Within PBEsol, Th2SeI2 (R-3m) is found to have a logarithmic mean energy of the phonons that couple of 4.3 meV and a product of λ and the phonons' mean square energy of 26 meV².